Computed values

Calculations on intermetallic CsAu in F-43m, #216 with r²SCAN yield a unit-cell volume of 537.4 Å³ and a number of atoms in the cell of 8.

Calculations on the zirconium manganese germanide ZrMn6Ge6 in Immm, #71 with r²SCAN yield a cell volume V (Z = 2) of 370.0 Å³ and a volume per atom of 14.23 Å³.

Calculations on hcp Li in P6_3/mmc, #194 with GGA-PBEsol yield a unit-cell volume of 39.54 Å³, a number of atoms in the cell of 2 and a volume per atom of 19.77 Å³.

With PET-OMat-S (machine-learned potential), we obtain for CoNi3Ge2 in P3m1 a cell volume of 141.4 Å³ and a number of formula units Z of 2.

With PET-OMat-S (machine-learned potential), we obtain for the hafnium ruthenium nitride HfRu2N3 in P-3m1, #164 a cell volume of 61.79 Å³ and a number of formula units Z of 1.

Calculations on intermetallic In5Sn in R32, #155 with GGA-PBEsol yield a conventional cell volume (hexagonal axes) of 465.7 Å³ and a number of formula units Z of 3.

Calculations on the cesium sodium scandium hydride Cs2NaScH6 in Fm-3m, #225 with r²SCAN yield a unit cell volume (Z = 4) of 729.7 Å³ and a volume per atom of 18.24 Å³.

With r²SCAN, we obtain for Y2Sc4AlGaN8 in P1, #1 a cell volume V of 188.6 Å³, a number of formula units Z of 1 and a volume per atom of 11.79 Å³.